Within r2SCAN, SD-Li2PO2N is found to have a powder d_eff of 0.50 pm/V, a maximum second-order NLO coefficient d for co-polarized fundamental and SH waves of 0.73 pm/V and a Miller δ of 0.078 pm/V.